First-principles data

Compound & Symmetry & Case & Theory & Remark & Result & lab value \\
\hline
La$_3$Si$_2$O$_8$F & #15 & temperature: 300 K & r²SCAN & - & percentage ratio of third-order to harmonic forces under classical thermal sampling 14; 4ph percentage of the scattering rate of heat-carrying modes 9; Wigner coherence term as a percentage of total κ$_L$ 19 & - \\
Sr$_2$MnN$_2$ & #12 & - & r²SCAN & - & shear modulus μ 37.0 GPa; elastic modulus (E) 93.6 GPa; Poisson's ratio ν 0.26; D$_{calc}$ 4.71 g/cm^3; B 65.2 GPa; universal anisotropy 0.36 & - \\
Hf$_3$Mn$_2$Ag(110) & #123 & 4.4 Å slab & PBEsol+SOC & - & magnetic moment 0.44 μB per atom & - \\
Ti$_2$MnRh$_2$CuGa$_2$ & #115 & - & mBEEF & - & electronic density of states near the Fermi level (within about 0.2 eV) 0.309 states/eV per atom & - \\
beta-tellurium(IV) oxide & - & paired O-on-Te and Te-on-O antisites, charge: 0 & r2SCAN+rVV10 & ends as another defect, in which an exchanged atom lies far from the site that it was given & site-exchange energy for two neighboring atoms 8.89 eV & - \\
Sr$_3$ScIrO$_6$ & #167 & - & r²SCAN & - & frequency of the highest phonon mode 638 cm-1; highest Γ-point LO phonon wavenumber 638 cm-1; average phonon wavenumber 303 cm-1; Debye temperature θ$_D$ from the average phonon frequency 582 K; widest phononic band gap 0 cm-1; ZPE 56.4 meV atom⁻¹ & - \\
lanthanum ammonium sulfate (NH$_4$La(SO$_4$)$_2$) & #11 & - & HSE & - & calculated direct gap E$_g$^dir 7.62 eV; calculated SOC-corrected band gap 7.41 eV & - \\
Ca$_3$NiIn$_3$Si$_2$ & #189 & - & r²SCAN & - & average interband ε₂ between 800 and 2500 nm 23 & - \\
Na$_3$Zn$_2$Al$_3$S$_8$ & #81 & - & r²SCAN & - & misfit strain for the best symmetry-preserving match to InP(001) 0.4 %; area of the smallest interface cell matching the InP(001) substrate to within 2% 35 Å²; lattice mismatch strain with InP(001) for the best simple match that retains symmetry 0.4 %; misfit strain for the best simple lattice match to InP(001) 0.4 % & - \\
Ca3Ag2Au & Cmmm & - & r²SCAN & - & average Bader volume of Ca 14.7 Å³; average Bader volume of Ag 33.4 Å³; average Bader volume of Au 36.2 Å³ & - \\
BeB$_2$S$_4$ & #82 & - & HSE & - & calculated band gap 3.31 eV & - \\
FeCo$_3$ & #10 & - & r²SCAN & - & mean Bader charge on iron atoms 0.23 e; mean Bader charge on cobalt atoms -0.08 e & - \\
Be$_2$PoTe(110) & #122 & - & r²SCAN & - & surface energy γ 0.39 J/m^2 & - \\
yttrium monoaluminate (YAlO$_3$) & #26 & - & r²SCAN & - & E$_{hull}$ 79 meV atom⁻¹; E$_{coh}$ per atom 6.81 eV atom⁻¹; D$_{calc}$ 4.97 g/cm^3 & YAlO3 (perovskite, Pnma): density = 5.37 g/cm³ (single crystal) \\
Th$_2$IrBr$_2$ & #166 & iridium-193 Mössbauer spectra & r2SCAN+rVV10 & - & Ir isomer shift relative to Ir metal 4.02 mm/s & - \\
ZnSb$_2$ & #33 & - & r²SCAN & - & atomic volume 31.2 Å³ per atom & - \\
ordered In$_{0.5}$Al$_{0.5}$Sb & #122 & Sn substituting for In & r2SCAN+rVV10 with HSE06 band edges & further charges may be stable & number of unpaired electrons in the +1 charge state 0.00; number of unpaired electrons in the 0 charge state 1 & - \\
AuSbS$_2$ & #2 & - & r2SCAN+rVV10 & - & E$_{hull}$ 86 meV atom⁻¹; E$_{coh}$ per atom 3.33 eV atom⁻¹; D$_{calc}$ 6.23 g/cm^3; ΔE$_f$ with SOC -0.121 eV atom⁻¹ & - \\
RbK3Hg4Sb4Te10Se2 & Pm & - & r²SCAN & - & shear modulus μ 6 GPa; elastic modulus (E) 15 GPa & - \\
KZnBi & #129 & - & PET-MAD-S 1.6 (machine-learned potential) & - & ΔE$_f$ -0.38 eV atom⁻¹ & - \\
Na2ZnSbH & P21/m & - & r2SCAN shifted to the HSE06 gap & - & long-wavelength refractive index 2.73; electronic contribution to the dielectric constant 7.44; RI at 589 nm 3.50; long-wavelength refractive-index anisotropy 0.541; birefringence at a wavelength of 589 nm 1.139; direct absorption onset at α = 1 μm⁻¹ 2.29 eV & - \\
La3Y13O24 & C2 & - & r²SCAN & - & m$_e$* at 6° from a 0.63 m0; electron effective mass perpendicular to that direction 0.69 m0 & - \\
Cs$_3$Tb$_2$DyS$_6$ & #12 & Ba substituting for Cs, Wyckoff site 4g, x = 0, y = 0.33, z = 0, growth conditions minimizing the defect's E$_{form}$ & r2SCAN+rVV10 with HSE06 band edges & - & formation energy (E$_F$ = E$_g$/2) -0.46 eV & - \\
CuSb$_2$Xe$_2$F$_{16}$ & #14 & - & r2SCAN+U+rVV10 & - & magnetic moment 0.05 μB per atom & - \\
Li$_2$TlBiCl$_6$ & #148 & - & r2SCAN+rVV10 & - & calculated widest band gap in the vicinity of the Fermi level 3.786 eV; calculated HOMO-LUMO gap 3.786 eV & - \\
Nb$_6$NiCu & #139 & - & r²SCAN & - & average Bader volume of Nb 16.6 Å³; average Bader volume of Ni 16.0 Å³; average Bader volume of Cu 15.3 Å³ & - \\
Ga$_6$NP$_4$As & #156 & under 7.5 GPa pressure & MS2 & - & calculated band gap 0.00 eV & - \\
a-Hf$_{0.63}$Al$_{0.37}$O$_{0.779}$N$_{0.691}$ & - & - & r²SCAN & a learned potential made the glass & static relative permittivity 18.654 & - \\
Cs2PtNpO6 & I4/mmm & - & HSE & - & calculated band gap 1.56 eV & - \\
MoOF$_2$ & #5 & - & r2SCAN+U & - & shear modulus μ 31 GPa; elastic modulus (E) 70 GPa & - \\
Ta$_5$Ru$_4$Rh & #123 & - & r²SCAN & - & R at λ = 450 nm 54 %; R at λ = 550 nm 54 %; R at λ = 633 nm 52 %; R at λ = 650 nm 52 % & - \\
H-phase Ti$_2$AlC & - & dilute N substituting for C & r²SCAN & with a chemical potential of -2.12 eV for the replaced atom & solution energy E$_{sol}$ (elemental solute reference) -4.30 eV & - \\